DFT results

At the DFT-r2SCAN level, ZrMo₂O₈ (zirconium molybdenum oxide) in Pmn2₁, orthorhombic shows an elastic stiffness constant C44 of 40.7 GPa, an elastic stiffness constant C55 of 16.4 GPa and an elastic stiffness constant C66 of 28.2 GPa.
According to DFT-r2SCAN, Er₂Cr₂C₃ (erbium chromium carbide) in C2/m, monoclinic has an elastic stiffness constant C46 of 18.8 GPa.
According to DFT-r2SCAN, YMgAl in P-62m has an elastic stiffness constant C11 of 112 GPa, an elastic stiffness constant C12 of 27.6 GPa, an elastic stiffness constant C13 of 38.4 GPa, an elastic stiffness constant C33 of 109 GPa and an elastic stiffness constant C44 of 63.5 GPa.
At the DFT-r2SCAN level, Sc₂Pd₃Zn₄ intermetallic in C2/m, monoclinic shows an elastic stiffness constant C44 of 58.3 GPa, an elastic stiffness constant C55 of 38.2 GPa, an elastic stiffness constant C66 of 71.9 GPa, an elastic stiffness constant C15 of 26.6 GPa, an elastic stiffness constant C25 of 1.1 GPa and an elastic stiffness constant C35 of -14.6 GPa.
According to r2SCAN+U and HSE06, CaLaFeCrO₆ in Pc, monoclinic has an elastic stiffness constant C11 of 317 GPa, an elastic stiffness constant C12 of 129 GPa, an elastic stiffness constant C13 of 131 GPa, an elastic stiffness constant C22 of 288 GPa, an elastic stiffness constant C23 of 121 GPa and an elastic stiffness constant C33 of 309 GPa.
At the r2SCAN+rVV10 level, SnGe₂As₄ in P4̄2m, tetragonal shows an elastic stiffness constant C11 of 84.5 GPa, an elastic stiffness constant C12 of 46.0 GPa, an elastic stiffness constant C13 of 34.9 GPa, an elastic stiffness constant C33 of 78.7 GPa, an elastic stiffness constant C44 of 34.9 GPa and an elastic stiffness constant C66 of 45.7 GPa.
According to r2SCAN+U, Rb2NaMn3F12 in P-1 has an elastic stiffness constant C44 of 21.4 GPa, an elastic stiffness constant C55 of 21.5 GPa, an elastic stiffness constant C66 of 16.0 GPa, an elastic stiffness constant C14 of -0.5 GPa, an elastic stiffness constant C15 of -6.1 GPa and an elastic stiffness constant C16 of 2.6 GPa.
At the DFT-r2SCAN level, Ca₂Ru₂Al intermetallic in Immm, orthorhombic shows an elastic stiffness constant C11 of 154 GPa, an elastic stiffness constant C12 of 97.8 GPa, an elastic stiffness constant C13 of 33.5 GPa, an elastic stiffness constant C22 of 184 GPa, an elastic stiffness constant C23 of 56.0 GPa and an elastic stiffness constant C33 of 110 GPa.
According to DFT-r2SCAN, orthorhombic BiB₃O₆ has an elastic stiffness constant C44 of 106 GPa, an elastic stiffness constant C55 of 117 GPa and an elastic stiffness constant C66 of 90.4 GPa.
According to DFT-r2SCAN, ScZr₃F₁₅ (scandium zirconium fluoride) in R3̄c, rhombohedral has an elastic stiffness constant C11 of 155 GPa, an elastic stiffness constant C12 of 55.0 GPa, an elastic stiffness constant C13 of 76.6 GPa, an elastic stiffness constant C33 of 193 GPa, an elastic stiffness constant C44 of 91.8 GPa and an elastic stiffness constant C14 of 41.1 GPa.
According to DFT-r2SCAN, TaPtSi (tantalum platinum silicide) in Pnma, orthorhombic has an elastic stiffness constant C11 of 338 GPa, an elastic stiffness constant C12 of 198 GPa, an elastic stiffness constant C13 of 160 GPa, an elastic stiffness constant C22 of 327 GPa, an elastic stiffness constant C23 of 203 GPa and an elastic stiffness constant C33 of 372 GPa.
At the r2SCAN+rVV10 level, Mg₃Si₄O₁₀(O₂) in Cc, monoclinic shows an elastic stiffness constant C11 of 289 GPa, an elastic stiffness constant C12 of 105 GPa, an elastic stiffness constant C13 of 14.8 GPa, an elastic stiffness constant C22 of 247 GPa, an elastic stiffness constant C23 of 14.4 GPa and an elastic stiffness constant C33 of 56.3 GPa.